Calculated properties

compound, symmetry, case, theory, surface energy [J/m²]
(100) NpRu2 surface, Fd-3m, half a layer of Np termination above 2 Ru, r²SCAN, 1.90
(100) Cd3ZnS4 surface, P-43m, -, r²SCAN, 0.66
MgBe2H6, C2/c, (31-1) surface, r²SCAN, 0.37
(0001) YPt2B surface, P6_222, -, r²SCAN, 1.83